{"formula": "LaNi3Si2", "sg": "P6_3/mmc, No. 194", "xc": "linear response in r2SCAN", "electron-phonon coupling λ": 0.53}
{"formula": "D019 Mg0.25Cd0.75", "measured": "electron–phonon coupling constant = 0.33 (ordered hcp, approximate, from point-contact EPI function, point-contact spectroscopy)", "xc": "linear response in r2SCAN", "electron-phonon coupling λ": 0.36}